Simulation summary

According to r2SCAN+rVV10 with HSE06 band edges, hexagonal LiO(10-10) on SnSe(010) (Cmcm) has a valence offset (film less substrate) of -0.53 eV and a conduction offset (film less substrate) of 3.35 eV.
According to r²SCAN, Cs2PaNp3O12 (P-1, No. 2) has an energy above hull of 1 meV/atom, a cohesive energy of 6.18 eV/atom, a density of 6.63 g/cm³ and a formation energy with spin-orbit coupling of -3.176 eV/atom.
At the r2SCAN+rVV10 level, Ta3Te4S2 (C2/m, No. 12) shows a states at Fermi level with spin-orbit coupling of 0.32 per eV per atom.
According to HSE06, Sn4Ge4SeSTe6 (Pm, No. 6) ((001) in-plane biaxial strain of -2%) has a calculated band gap of 0.3 eV.
At the r²SCAN level, Sc2CrIr5B2 (P4/mbm) shows a formation energy of -0.8 eV per atom.
According to r2SCAN+rVV10, CuHg2GaTe4 (I-4, No. 82) has a bulk over shear modulus of 2.60, a longitudinal sound speed of 3.25 km/s, a transverse sound speed of 1.64 km/s, a mean sound speed of 1.84 km/s, a Debye temperature of 175 K and a minimum lattice thermal conductivity of 0.37 W/(m K).
At the r²SCAN level, Zr2O (P42/mnm) shows a mean Bader basin volume (Zr) of 18.9 Å³ and a mean Bader basin volume (O) of 10.3 Å³.
At the r2SCAN+U level, RbFe(SO4)2 (P-3, No. 147) (remark: without LO-TO splitting) shows a highest zone-center phonon frequency of 1273 cm⁻¹.
According to r2SCAN+U, Mn2VO5 (C2/c, No. 15) has a highest phonon frequency of 909 cm-1, a highest longitudinal phonon frequency at gamma of 908 cm-1, a mean phonon frequency of 366 cm-1, a Debye temperature of the mean phonon frequency of 703 K, a widest phonon gap of 160 cm-1 and a zero point energy of 68.1 meV/atom.
At the r2SCAN+rVV10 shifted to the HSE06 gap level, CsCuS6 (P-1) shows a refractive index at long wavelengths of 2.34, an electronic permittivity of 5.46, a refractive index at 589 nm of 2.59, a birefringence at long wavelengths of 0.441, a birefringence at 589 nm of 0.627 and an onset of direct absorption at 1 per μm of 2.09 eV.
At the r2SCAN+rVV10 level, Hf3Te4 (P6_3/m, No. 176) shows a states at the Fermi level per eV per atom of its element (Hf 5d) of 0.63, a states at the Fermi level per eV per atom of its element (Te 5s) of 0.007 and a states at the Fermi level per eV per atom of its element (Te 5p) of 0.079.
According to r²SCAN, FrRbK2OI2 (I4mm, No. 107) (remark: without LO-TO splitting) has a highest zone-center phonon frequency of 267 cm⁻¹.